Calculated properties

At the r2SCAN meta-GGA level, the platinum indium boride Pt3InB (R-3m, rhombohedral) shows a mean imaginary part of the interband dielectric function from 800 to 2500 nm of 32.

At the r2SCAN meta-GGA level, UAsS (P4/nmm, tetragonal) shows a mean imaginary part of the interband dielectric function from 800 to 2500 nm of 23.

At the r2SCAN meta-GGA level, RuPtAg (P4/nmm) shows a mean imaginary part of the interband dielectric function from 800 to 2500 nm of 72.

At the r2SCAN meta-GGA level, intermetallic TiPd8In2 (C2/m, monoclinic) shows a mean imaginary part of the interband dielectric function from 800 to 2500 nm of 48.

According to r2SCAN meta-GGA, Zr4ZnIn (C2/m) has a mean imaginary part of the interband dielectric function from 800 to 2500 nm of 41.

At the r2SCAN meta-GGA level, intermetallic Zr2Pd3 (I4/mmm, tetragonal) shows a mean imaginary part of the interband dielectric function from 800 to 2500 nm of 30.

According to r²SCAN+rVV10, La4RhPSe2 (P2/m) has a mean imaginary part of the interband dielectric function from 800 to 2500 nm of 10.

According to r2SCAN meta-GGA, intermetallic Ba6Ag5Sn (Immm, orthorhombic) has a mean imaginary part of the interband dielectric function from 800 to 2500 nm of 23.

At the r²SCAN+rVV10 level, Nb2PtSe4S2 (C2/m, monoclinic) shows a mean imaginary part of the interband dielectric function from 800 to 2500 nm of 4.3.

According to r2SCAN meta-GGA, Y2AuAl6Si4 (R-3m) has a mean imaginary part of the interband dielectric function from 800 to 2500 nm of 16.

According to r2SCAN meta-GGA, the technetium nitride Tc8N (P-3m1, trigonal) has a mean imaginary part of the interband dielectric function from 800 to 2500 nm of 59.

At the r2SCAN meta-GGA level, LaRh4Se8 (R-3m) shows a mean imaginary part of the interband dielectric function from 800 to 2500 nm of 4.5.

At the r2SCAN meta-GGA level, the titanium iridium carbide Ti3IrC (Imma, orthorhombic) shows a mean imaginary part of the interband dielectric function from 800 to 2500 nm of 28.

According to r²SCAN+rVV10, Nb2PtSe2S4 (C2/m, monoclinic) has a mean imaginary part of the interband dielectric function from 800 to 2500 nm of 3.8.

At the r2SCAN meta-GGA level, the calcium copper germanide Ca3Cu2Ge3 (Cmcm, orthorhombic) shows a mean imaginary part of the interband dielectric function from 800 to 2500 nm of 15.

At the r2SCAN meta-GGA level, intermetallic Ta3W3Mo2 (Immm, orthorhombic) shows a mean imaginary part of the interband dielectric function from 800 to 2500 nm of 36.

According to r²SCAN+rVV10, the nickel palladium niobium telluride NiPdNbTe3 (P2_1/m, monoclinic) has a mean imaginary part of the interband dielectric function from 800 to 2500 nm of 15.

At the r2SCAN meta-GGA level, intermetallic HfNi3 (R-3m, rhombohedral) shows a mean imaginary part of the interband dielectric function from 800 to 2500 nm of 29.

At the r2SCAN meta-GGA level, intermetallic Hf3FeRu4 (P4/mmm, tetragonal) shows a mean imaginary part of the interband dielectric function from 800 to 2500 nm of 20.

At the r2SCAN meta-GGA level, intermetallic Sr4Pd3Sn (Pmm2, orthorhombic) shows a mean imaginary part of the interband dielectric function from 800 to 2500 nm of 22.

According to r2SCAN meta-GGA, ordered Ba0.5Ca0.5ZnSi (P-3m1, trigonal) has a mean imaginary part of the interband dielectric function from 800 to 2500 nm of 12.

At the r2SCAN meta-GGA level, the titanium sulfide TiS (Pnma, orthorhombic) shows a mean imaginary part of the interband dielectric function from 800 to 2500 nm of 35.

According to r2SCAN meta-GGA, the hafnium aluminum oxide Hf3AlO (Cmcm, orthorhombic) has a mean imaginary part of the interband dielectric function from 800 to 2500 nm of 30.

According to r2SCAN meta-GGA, intermetallic CaIrIn2Ga2 (Pmma, orthorhombic) has a mean imaginary part of the interband dielectric function from 800 to 2500 nm of 18.